Computed values

MgTa2O6 (Pmn21) by r²SCAN => rms vibrational amplitude of Mg in the a direction at 298 K 0.088 Å, u_rms(Mg) along b at 298 K 0.083 Å, rms vibrational amplitude of magnesium in the c direction at 298 K 0.080 Å, rms vibrational amplitude of Ta in the a direction at 298 K 0.064 Å, u_rms(Ta) along b at 298 K 0.055 Å, rms vibrational amplitude of tantalum in the c direction at 298 K 0.059 Å
SrCuScSe2S (Cmcm) by r²SCAN => rms vibrational amplitude of Sr in the a direction at 298 K 0.087 Å, u_rms(Sr) along b at 298 K 0.101 Å, rms vibrational amplitude of strontium in the c direction at 298 K 0.120 Å, rms vibrational amplitude of Cu in the a direction at 298 K 0.115 Å, u_rms(Cu) along b at 298 K 0.110 Å, rms vibrational amplitude of copper in the c direction at 298 K 0.106 Å
skippenite (Bi2TeSe2) (R-3m) by r²SCAN+rVV10 => rms vibrational amplitude of bismuth in the c direction at 298 K 0.131 Å, rms displacement of Bi perpendicular to c at 298 K 0.112 Å, rms vibrational amplitude of tellurium in the c direction at 298 K 0.110 Å, rms displacement of Te perpendicular to c at 298 K 0.103 Å, rms vibrational amplitude of selenium in the c direction at 298 K 0.114 Å, rms displacement of Se perpendicular to c at 298 K 0.113 Å
LaMn2O12Sr3W2 (#1) by r²SCAN+U => rms vibrational amplitude of Mn in the a direction at 298 K 0.077 Å, u_rms(Mn) along b at 298 K 0.075 Å, rms vibrational amplitude of manganese in the c direction at 298 K 0.074 Å, rms vibrational amplitude of W in the a direction at 298 K 0.060 Å, u_rms(W) along b at 298 K 0.061 Å, rms vibrational amplitude of tungsten in the c direction at 298 K 0.060 Å
kagome-staircase Ni3O8V2 by r²SCAN+U => rms vibrational amplitude of O in the a direction at 298 K 0.077 Å, u_rms(O) along b at 298 K 0.078 Å, rms vibrational amplitude of oxygen in the c direction at 298 K 0.078 Å
CuK2N6O12Pb (#69) by r²SCAN => rms vibrational amplitude of Cu in the a direction at 298 K 0.100 Å, u_rms(Cu) along b at 298 K 0.109 Å, rms vibrational amplitude of copper in the c direction at 298 K 0.135 Å, rms vibrational amplitude of N in the a direction at 298 K 0.140 Å, u_rms(N) along b at 298 K 0.130 Å, rms vibrational amplitude of nitrogen in the c direction at 298 K 0.137 Å
CuZn2GaS4 (I-42m) by r²SCAN => rms vibrational amplitude of copper in the c direction at 298 K 0.118 Å, rms displacement of Cu perpendicular to c at 298 K 0.116 Å, rms vibrational amplitude of zinc in the c direction at 298 K 0.101 Å, rms displacement of Zn perpendicular to c at 298 K 0.101 Å, rms vibrational amplitude of gallium in the c direction at 298 K 0.087 Å, rms displacement of Ga perpendicular to c at 298 K 0.089 Å
α-CN2Sr by r²SCAN => rms vibrational amplitude of N in the a direction at 298 K 0.123 Å, u_rms(N) along b at 298 K 0.127 Å, rms vibrational amplitude of nitrogen in the c direction at 298 K 0.108 Å
Ag2In2S3Se (#5) by r²SCAN+rVV10 => rms vibrational amplitude of Se in the a direction at 298 K 0.167 Å, u_rms(Se) along b at 298 K 0.130 Å, rms vibrational amplitude of selenium in the c direction at 298 K 0.145 Å, rms vibrational amplitude of S in the a direction at 298 K 0.140 Å, u_rms(S) along b at 298 K 0.138 Å, rms vibrational amplitude of sulfur in the c direction at 298 K 0.136 Å
Ba4Mg(CN2)4F2 (P21/c) by r²SCAN => rms vibrational amplitude of C in the a direction at 298 K 0.094 Å, u_rms(C) along b at 298 K 0.097 Å, rms vibrational amplitude of carbon in the c direction at 298 K 0.098 Å, rms vibrational amplitude of N in the a direction at 298 K 0.117 Å, u_rms(N) along b at 298 K 0.125 Å, rms vibrational amplitude of nitrogen in the c direction at 298 K 0.124 Å
Ba2Fe2O13Ti4 (#12) by r²SCAN+U => rms vibrational amplitude of Ti in the a direction at 298 K 0.067 Å, u_rms(Ti) along b at 298 K 0.067 Å, rms vibrational amplitude of titanium in the c direction at 298 K 0.063 Å, rms vibrational amplitude of O in the a direction at 298 K 0.082 Å, u_rms(O) along b at 298 K 0.082 Å, rms vibrational amplitude of oxygen in the c direction at 298 K 0.080 Å
2H-MoSeS (P63mc) by r²SCAN+rVV10 => rms vibrational amplitude of molybdenum in the c direction at 298 K 0.076 Å, rms displacement of Mo perpendicular to c at 298 K 0.060 Å, rms vibrational amplitude of selenium in the c direction at 298 K 0.080 Å, rms displacement of Se perpendicular to c at 298 K 0.072 Å, rms vibrational amplitude of sulfur in the c direction at 298 K 0.080 Å, rms displacement of S perpendicular to c at 298 K 0.074 Å
K4La3NpSe8 (#166) by r²SCAN+rVV10 => rms vibrational amplitude of selenium in the c direction at 298 K 0.106 Å, rms displacement of Se perpendicular to c at 298 K 0.101 Å
LiGaGe-type LiSbZn by r²SCAN => rms vibrational amplitude of lithium in the c direction at 298 K 0.222 Å, rms displacement of Li perpendicular to c at 298 K 0.178 Å, rms vibrational amplitude of zinc in the c direction at 298 K 0.117 Å, rms displacement of Zn perpendicular to c at 298 K 0.114 Å, rms vibrational amplitude of antimony in the c direction at 298 K 0.094 Å, rms displacement of Sb perpendicular to c at 298 K 0.097 Å
FeNiSb2Zr2 (#122) by r²SCAN => rms vibrational amplitude of zirconium in the c direction at 298 K 0.063 Å, rms displacement of Zr perpendicular to c at 298 K 0.063 Å, rms vibrational amplitude of iron in the c direction at 298 K 0.062 Å, rms displacement of Fe perpendicular to c at 298 K 0.062 Å, rms vibrational amplitude of nickel in the c direction at 298 K 0.068 Å, rms displacement of Ni perpendicular to c at 298 K 0.067 Å
Ba2P2Se6 (P21/c) by r²SCAN+rVV10 => rms vibrational amplitude of Ba in the a direction at 298 K 0.134 Å, u_rms(Ba) along b at 298 K 0.137 Å, rms vibrational amplitude of barium in the c direction at 298 K 0.121 Å, rms vibrational amplitude of P in the a direction at 298 K 0.108 Å, u_rms(P) along b at 298 K 0.113 Å, rms vibrational amplitude of phosphorus in the c direction at 298 K 0.103 Å
NiCo2F6 (P42/mnm) by r²SCAN+U => rms vibrational amplitude of nickel in the c direction at 298 K 0.070 Å, rms displacement of Ni perpendicular to c at 298 K 0.079 Å, rms vibrational amplitude of cobalt in the c direction at 298 K 0.070 Å, rms displacement of Co perpendicular to c at 298 K 0.082 Å, rms vibrational amplitude of fluorine in the c direction at 298 K 0.087 Å, rms displacement of F perpendicular to c at 298 K 0.111 Å
CoMg14MnO16 (#123) by r²SCAN+U => rms vibrational amplitude of oxygen in the c direction at 298 K 0.064 Å, rms displacement of O perpendicular to c at 298 K 0.064 Å
Bi2HfNi4Sb2Zr2 (#121) by r²SCAN => rms vibrational amplitude of bismuth in the c direction at 298 K 0.062 Å, rms displacement of Bi perpendicular to c at 298 K 0.080 Å, rms vibrational amplitude of antimony in the c direction at 298 K 0.078 Å, rms displacement of Sb perpendicular to c at 298 K 0.063 Å
F5MnY (#15) by r²SCAN+U => rms vibrational amplitude of Y in the a direction at 298 K 0.078 Å, u_rms(Y) along b at 298 K 0.085 Å, rms vibrational amplitude of yttrium in the c direction at 298 K 0.085 Å, rms vibrational amplitude of Mn in the a direction at 298 K 0.085 Å, u_rms(Mn) along b at 298 K 0.094 Å, rms vibrational amplitude of manganese in the c direction at 298 K 0.092 Å
Fe3O8VZn2 (#12) by r²SCAN+U => rms vibrational amplitude of Zn in the a direction at 298 K 0.074 Å, u_rms(Zn) along b at 298 K 0.075 Å, rms vibrational amplitude of zinc in the c direction at 298 K 0.073 Å, rms vibrational amplitude of Fe in the a direction at 298 K 0.076 Å, u_rms(Fe) along b at 298 K 0.068 Å, rms vibrational amplitude of iron in the c direction at 298 K 0.071 Å
beta-O4SiSr2 (#14) by r²SCAN => rms vibrational amplitude of O in the a direction at 298 K 0.103 Å, u_rms(O) along b at 298 K 0.094 Å, rms vibrational amplitude of oxygen in the c direction at 298 K 0.103 Å
FrI3Zn (#36) by r²SCAN+rVV10 => rms vibrational amplitude of I in the a direction at 298 K 0.172 Å, u_rms(I) along b at 298 K 0.205 Å, rms vibrational amplitude of iodine in the c direction at 298 K 0.168 Å
O5Sc2V (#1) by r²SCAN+U => rms vibrational amplitude of Sc in the a direction at 298 K 0.073 Å, u_rms(Sc) along b at 298 K 0.072 Å, rms vibrational amplitude of scandium in the c direction at 298 K 0.068 Å, rms vibrational amplitude of V in the a direction at 298 K 0.061 Å, u_rms(V) along b at 298 K 0.064 Å, rms vibrational amplitude of vanadium in the c direction at 298 K 0.060 Å